| Formula | Symmetry | Functional | Result |
|---|---|---|---|
| K2CdSeS | P21/m | r2SCAN+rVV10 shifted to the HSE06 gap | refractive index n for 589 nm light polarised at 37° to the c axis 2.11; refractive index for 589 nm light polarised at an angle of 43° to the a-axis 2.19; refractive index along the b axis at 589 nm 2.25 |
| YHBr3 | P2/c | r2SCAN+rVV10 shifted to the HSE06 gap | refractive index along the b axis at 589 nm 1.78; refractive index at 589 nm approximately along c* 1.82; refractive index for 589 nm light polarised at an angle of 4° to the a-axis 1.83 |
| C12H8F2N2 | #14 | r2SCAN+rVV10 shifted to the HSE06 gap | refractive index along the b axis at 589 nm 1.58; refractive index n for 589 nm light polarised at 35° to the c axis 1.85; refractive index for 589 nm light polarised at an angle of 29° to the a-axis 2.55 |
| AuLiI4 | #14 | r2SCAN+rVV10 shifted to the HSE06 gap | refractive index n at 589 nm for polarisation normal to (100) 2.82; refractive index along the b axis at 589 nm 2.54; c-axis refractive index at 589 nm 4.34 |
| C10H20MoN2O2 | P-1 | r2SCAN+rVV10 shifted to the HSE06 gap | RI at 589 nm (vibration direction 57° from b) 1.76; refractive index for 589 nm light polarised at an angle of 27° to the a-axis 1.84; refractive index n for 589 nm light polarised at 42° to the c axis 2.11 |
| VIn3O7 | #63 | r2SCAN shifted to the HSE06 gap | index of refraction for a-polarized light (589 nm) 2.44; refractive index along the b axis at 589 nm 2.32; c-axis refractive index at 589 nm 2.73 |
| NbCoSrO5 | #15 | r2SCAN+U shifted to the HSE06 gap | refractive index n for 589 nm light polarised at 28° to the c axis 2.18; refractive index along the b axis at 589 nm 2.28; refractive index for 589 nm light polarised at an angle of 50° to the a-axis 2.28 |
| TeSe2O6 | #146 | r2SCAN shifted to the HSE06 gap + SOC | refractive index perpendicular to the c axis at 589 nm 2.65; c-axis refractive index at 589 nm 2.20 |